Simulation summary

r2SCAN meta-GGA predicts that strontium stannate (SrSnO3) (Imma) (shear strain of +2.25% between the [001] and [100] directions) has an average distance from each atom to its closest neighbor of 2.144 Å, a minimum first-shell coordination distance d_min of Sr of 2.509 Å and a longest center-to-vertex distance in the Sr coordination polyhedron of 2.646 Å.

r2SCAN shifted to the HSE06 gap predicts that KLiCeO3 (potassium lithium cerium oxide) (P2_1/m) has a threshold energy for direct absorption of 1 per micrometer of 4.39 eV, a calculated E_onset − Eg of 0.14 eV, a threshold energy for direct absorption of 10 per micrometer of 4.57 eV, a direct optical absorption coefficient α at λ = 589 nm of 0.00 per μm and a limiting efficiency of a 0.5-micrometre-thick solar cell based on the direct absorption spectrum of 0.0 %.

r2SCAN+rVV10 gives MnRuSe2 (P-4m2) (at 300 K) a median phonon group velocity (heat-carrying modes, κ_max direction) of 1.8 km/s and a median τph (heat carriers, highest-κ direction) of 21 ps.

r2SCAN meta-GGA predicts that intermetallic La11Pd4Ga9 (Cmmm) has a lanthanum 5d occupation number per atom of 2.1, a mean energy of the filled lanthanum 5d states measured from the Fermi level of -2.08 eV, a lanthanum 4f occupation number per atom of 0.2, a mean energy of the filled lanthanum 4f states measured from the Fermi level of -1.43 eV, a palladium 4d occupation number per atom of 9.1 and a mean energy of the filled palladium 4d states measured from the Fermi level of -3.61 eV.

r2SCAN+rVV10 predicts that Rh2SeSBr2 (Cm) has a bromine 4p occupation number per atom of 5.3 and an occupied Br 4p band centre relative to the VBM of -3.69 eV.

r2SCAN+rVV10 with HSE06 band edges predicts that the I4_1/a BaWO4(101)/R-3m Sb2Te3(0001) heterointerface has a valence band offset (BaWO4 relative to Sb2Te3) of -2.37 eV and a conduction band offset (BaWO4 relative to Sb2Te3) of 3.64 eV.

PBEsol+DMFT gives the (0001) surface of NaMnCl3 (R-3) (12.3 Å film) a largest paramagnetic-state d-shell local moment at long times of 4.880 μB and a largest unscreened (instantaneous) d-shell local moment of 4.892 μB.

r2SCAN+rVV10 with HSE06 band edges predicts that Hg on Se's site in MgHg3Se4 (P-43m) has a (+1/+2) defect level above the top of the valence band of 0.75 eV, a (+1/+2) defect level below the bottom of the conduction band of 0.01 eV, a (0/+1) defect level above the top of the valence band of 0.76 eV and a (0/+1) defect level below the bottom of the conduction band of 0.00 eV.